* heidornite (Na₂Ca₃B₅O₁₈S₂H₂Cl), V_Ca, site 4e at 0 0.39 0.25, in the growth that favours it most: r2SCAN with HSE06 band edges formation energy with Fermi level at valence band top (charge +1) 4.39 eV, formation energy with Fermi level at valence band top (charge -1) 5.35 eV, formation energy with Fermi level at valence band top (charge -2) 7.97 eV
* Sn5(BF4)F9 (P21/c), interstitial H, in the growth that favours it most: r2SCAN+rVV10 with HSE06 band edges formation energy with Fermi level at valence band top (charge +1) -1.03 eV, formation energy with Fermi level at valence band top (charge 0) 2.43 eV, formation energy with Fermi level at valence band top (charge -1) 4.44 eV
* MgO2 (Pa-3), F on O's site, in equilibrium with the phases into which the crystal would decompose: r2SCAN with HSE06 band edges (remark: further charges may be stable) formation energy with Fermi level at valence band top (charge -1) 3.69 eV
* InAgGeTe₄ (I-4, No. 82), V_In, in the growth that favours it most: r2SCAN+rVV10 with HSE06 band edges (remark: further charges may be stable) formation energy with Fermi level at valence band top (charge 0) 1.68 eV, formation energy with Fermi level at valence band top (charge -1) 1.71 eV, formation energy with Fermi level at valence band top (charge -2) 2.65 eV, formation energy with Fermi level at valence band top (charge -3) 3.71 eV
* ZrMgN₂ (R-3m, No. 166), Ni_Zr, in the growth that favours it most: r2SCAN with HSE06 band edges (remark: further charges may be stable) formation energy with Fermi level at valence band top (charge 0) 3.58 eV, formation energy with Fermi level at valence band top (charge -1) 4.49 eV, formation energy with Fermi level at valence band top (charge -2) 5.44 eV, formation energy with Fermi level at valence band top (charge -3) 8.46 eV
* MgCaSi (Pnma, No. 62), La_Ca, in the growth that favours it most: r2SCAN with HSE06 band edges formation energy with Fermi level at valence band top (charge +1) 0.06 eV, formation energy with Fermi level at valence band top (charge 0) 0.34 eV
* RbH₂PO₃ (P2₁/c, No. 14), Liᵢ, in equilibrium with the phases into which the crystal would decompose: r2SCAN with HSE06 band edges (remark: further charges may be stable) formation energy with Fermi level at valence band top (charge +1) -2.91 eV
* loellingite FeAs₂, C_As, in the growth that favours it most: r2SCAN with HSE06 band edges (remark: further charges may be stable) formation energy with Fermi level at valence band top (charge +2) 2.27 eV, formation energy with Fermi level at valence band top (charge +1) 2.76 eV, formation energy with Fermi level at valence band top (charge 0) 3.38 eV, formation energy with Fermi level at valence band top (charge -1) 4.65 eV
* AlCdCuTe₃ (Cm, No. 8), Cd_Cu, in the growth that favours it most: r2SCAN+rVV10 with HSE06 band edges formation energy with Fermi level at valence band top (charge +1) -0.10 eV, formation energy with Fermi level at valence band top (charge 0) 1.39 eV, formation energy with Fermi level at valence band top (charge -1) 3.19 eV
* ICl₃ (P2₁/c, No. 14), S_Cl, site 4e at 0.29 0.08 0.32, in equilibrium with the phases into which the crystal would decompose: r2SCAN+rVV10 with HSE06 band edges formation energy with Fermi level at valence band top (charge +1) 1.89 eV, formation energy with Fermi level at valence band top (charge 0) 2.78 eV, formation energy with Fermi level at valence band top (charge -1) 4.43 eV
* orthorhombic Sb₂O₃ (Pccn), substitutional Eu on the Sb site, in the growth that favours it most: r2SCAN with HSE06 band edges (remark: further charges may be stable) formation energy with Fermi level at valence band top (charge +2) 1.57 eV, formation energy with Fermi level at valence band top (charge 0) 1.33 eV, formation energy with Fermi level at valence band top (charge -1) 2.85 eV
* SnMgAg₂S₄ (I-4, No. 82), Hᵢ, in the growth that favours it most: r2SCAN with HSE06 band edges (remark: further charges may be stable) formation energy with Fermi level at valence band top (charge +1) 0.19 eV, formation energy with Fermi level at valence band top (charge -1) 3.26 eV